| Crystal | Space group | Case | Functional | Remark | Result |
|---|---|---|---|---|---|
| Ca12Ga8Al3Si12AsN36 | P1 | B on Si's site | r2SCAN, against HSE06's band edges | - | donor depth below Ec 1.81 eV; acceptor level position above Ev 1.82 eV; ionisation energy of the defect's deepest level with respect to the closer band edge 1.81 eV |
| NaCuF2 | R-3m | - | r2SCAN | - | E above hull 100 meV/atom; cohesive energy of the solid 3.78 eV atom⁻¹; mass density 3.73 g/cm³ |
| Ba6Bi3P | P21/c | - | r2SCAN shifted to the HSE06 gap + spin-orbit coupling | - | static refractive index n(0) 3.07; electronic part of the relative permittivity (εel) 9.42; refractive index n (λ = 589 nm) 3.27; Δn(λ → ∞) 0.110; birefringence (λ = 589 nm) 0.199; photon energy at which the direct absorption coefficient reaches 1 μm⁻¹ 0.93 eV |
| NdTeCl | P4/nmm | - | r2SCAN + spin-orbit coupling | The undoped crystal's own electrons and holes change the coefficient by 10 μV/K or more up to 10¹⁸ per cm³ at 600 K and up to 10¹⁹ at 900 K, and the second set's often at heavier doping and lower temperature too. Those values hang on the gap, and on giving electrons and holes the same relaxation time. r2SCAN usually makes a gap too narrow. In the DFT code and without spin-orbit coupling, HSE06 gives these bands a gap of 1.00 eV | intrinsic Seebeck coefficient along the a axis at 300 K 98 uV/K; intrinsic Seebeck coefficient along the a axis at 600 K 12 uV/K; intrinsic Seebeck coefficient along the a axis at 900 K -28 uV/K; Sc (undoped, 300 K) -444 uV/K; Sc (undoped, 600 K) -258 uV/K; Sc (undoped, 900 K) -173 uV/K |